First-principles data

1. glassy TaHfOx (Ta:Hf = 52:48): r²SCAN+rVV10 (remark: a learned potential made the glass) cv (harmonic, 500 K) 0.333 J g⁻¹ K⁻¹, cv (harmonic, 600 K) 0.345 J g⁻¹ K⁻¹
2. melt-quenched amorphous NiW (atomic ratio Ni:W = 70:30): r2SCAN (remark: a learned potential made the glass; some cells are partly ordered) cv (harmonic, 500 K) 0.252 J g⁻¹ K⁻¹, cv (harmonic, 600 K) 0.254 J g⁻¹ K⁻¹
3. melt-quenched amorphous Fe–B–P (65 at.% Fe, 22 at.% B and 13 at.% P): r2SCAN (remark: a learned potential made the glass) cv (harmonic, 100 K) 0.235 J g⁻¹ K⁻¹, cv (harmonic, 150 K) 0.344 J g⁻¹ K⁻¹, cv (harmonic, 200 K) 0.414 J g⁻¹ K⁻¹, cv (harmonic, 250 K) 0.459 J g⁻¹ K⁻¹, cv (harmonic, 300 K) 0.489 J g⁻¹ K⁻¹, cv (harmonic, 400 K) 0.525 J g⁻¹ K⁻¹
4. amorphous Co45Fe29B26: r2SCAN (remark: a learned potential made the glass) cv (harmonic, 100 K) 0.224 J g⁻¹ K⁻¹, cv (harmonic, 150 K) 0.327 J g⁻¹ K⁻¹, cv (harmonic, 200 K) 0.392 J g⁻¹ K⁻¹, cv (harmonic, 250 K) 0.434 J g⁻¹ K⁻¹, cv (harmonic, 300 K) 0.463 J g⁻¹ K⁻¹, cv (harmonic, 400 K) 0.496 J g⁻¹ K⁻¹